r2SCAN + SOC run on La₂TeS₂ [P3̄m1], electron carriers finished: thermoelectric power (TEP) at 600 K with doping of 1e+18 per cubic centimetre = -597 μV/K, thermoelectric power (TEP) at 600 K with doping of 1e+19 per cubic centimetre = -400 μV/K, thermoelectric power (TEP) at 600 K with doping of 1e+20 per cubic centimetre = -212 μV/K, thermoelectric power (TEP) at 600 K with doping of 1e+21 per cubic centimetre = -80 μV/K